When scandium oxysulphide [No. 194] is calculated with r2SCAN, the total magnetic moment is 0.00 μB/formula unit. We ran AM05 on rock-salt chromium(III) nitride (remark: in its own antiferromagnetic order) and found that its magnetic moment per formula unit is 0.00 μB.